Computed values

1. HfTiCu [P4/nmm]: r2SCAN meta-GGA volume of the unit cell 101.0 Å³, number of atoms in the cell 6
2. SnBe3S3Se [Pmm2]: HSE06 hybrid DFT unit cell volume 147.5 Å³, number of atoms in the cell 8, volume per atom 18.44 Å³
3. Th$_7$Rh$_3$ [P6$_3$mc]: PET-MAD (a learned potential that was trained on r2SCAN), at its own relaxed structure and not DFT's unit cell volume (Z = 2) 541.6 Å³, volume per atom 27.08 Å³
4. Hf$_5$Ta$_2$SnC$_6$Sb [R3m]: r2SCAN meta-GGA cell volume (hexagonal axes) 677.7 Å³, number of atoms in the cell 45